Calculated properties

Q: What does HSE06 hybrid DFT give for Ag5Ti (No. 65)?
A: The calculated band gap is 0.00 eV.

Task: estimate the HSE06 hybrid DFT result for SnCo5As2 (No. 71).
Answer: calculated band gap 0.00 eV